ReO3Cl [P21/c] by r2SCAN+rVV10 → electron effective mass mn* (density of states) 8.1 m_e, effective conduction band density of states (300 K) 5.8e+20 cm⁻³, energy distance from the lowest conduction band to the next 0.00 eV, effective mass of a hole (m*h) 5.4 m_e, DOS effective mass m*_DOS (holes) 5.2 m_e, Nv at 300 K 3e+20 cm⁻³
Li2Mg6Pd [P-3m1] by r²SCAN → average Li Bader charge 0.83 e, average Pd Bader charge -4.01 e
Ga2Al2P3Sb [Amm2] by r²SCAN → hole conductivity effective mass (directional harmonic mean) 0.216 m_e
Rb3NiH6 [No. 225] by HSE → bulk modulus B0 18 GPa
AgAl7 [P2/m] by MACE-MPA-0 (machine-learned potential) → bulk modulus B0 82 GPa
Cs2AsOF5 [I4mm] by r²SCAN → effective mass of electrons in the (001) plane 0.86 m_e, effective electron mass in the c direction 0.82 m_e
Y4AsS3 [No. 139] by r²SCAN → E_form -2.2 eV/atom
Th2Ni17 [No. 194] by r²SCAN → mean Th Bader volume 19.5 Å3, mean Ni Bader volume 11.7 Å3
a-SiO2-ZrO2 (molar ratio 93:7) by r2SCAN+rVV10 (remark: a learned potential made the glass; this method failed its lab check; its conductivities tend to be low) → κAF at 300 K 0.874 W/m-K, thermal diffusivity κ/(ρc) at 300 K 0.522 mm²/s
Sc3Se [No. 63] by PET-OMAD-S (machine-learned potential) → E_form -0.9 eV/atom
MnP-type platinum monogermanide [No. 62] by r²SCAN → vibrational Helmholtz energy A_vib at 50 K 25 meV/atom, vibrational Helmholtz energy A_vib at 100 K 20 meV/atom, vibrational Helmholtz energy A_vib at 200 K -4 meV/atom, vibrational Helmholtz energy A_vib at 298 K -38 meV/atom, vibrational Helmholtz energy A_vib at 600 K -188 meV/atom, vibrational Helmholtz energy A_vib at 1000 K -446 meV/atom
RbSmP4O12 [No. 15] by r²SCAN → per-atom electron population of the occupied O(2p) states 5.0, mean energy of the filled oxygen 2p states measured from the valence band edge -2.79 eV